GaSiSe (R-3m) by HSE06 hybrid DFT → computed monolayer band gap 2.37 eV
CaF10Te2 (#15) by HSE06 hybrid DFT → computed monolayer band gap 6.56 eV
BiSeTe (#12) by HSE06 hybrid DFT → computed monolayer band gap 1.45 eV
Sn5Te6 (#166) by r²SCAN+rVV10 → computed monolayer band gap 0.00 eV
ErW(CN)8·4H2O (#129) by HSE06 hybrid DFT (remark: 4f levels left out) → computed monolayer band gap 1.98 eV
NiPdS4 (#15) by HSE06 hybrid DFT → computed monolayer band gap 1.66 eV
CrCuP2S6 (#14) by HSE06 hybrid DFT → computed monolayer band gap 2.37 eV